Computed values

Ca2CoAgN (P4/mmm) by r²SCAN → θCW -580 K, width of the magnon spectrum 499 meV
TlGdMnSe3 (Cmcm, no. 63) by r²SCAN → θCW -160 K
BaSrInWO6 (C2/c, no. 15) by r²SCAN+U → θCW -4.0 K
Sr2CaIrO6 (P21/c) by r²SCAN → θCW -222 K